DFT results

At the r2SCAN, with independent particles level, cubic NpPd3 [Pm-3m, no. 221] (gap: HSE06) shows a thickness for an optical density of 3 at 193 nm of 41 nm, a film's refractive index n at 193 nm of 1.11 and a film's extinction coefficient k at 193 nm of 2.67.
At the r2SCAN+rVV10, with independent particles level, rhombohedral SrCu4As2 [R-3m, no. 166] (gap: HSE06) shows a thickness for an optical density of 3 at 193 nm of 53 nm, a film's refractive index n at 193 nm of 1.96 and a film's extinction coefficient k at 193 nm of 2.01.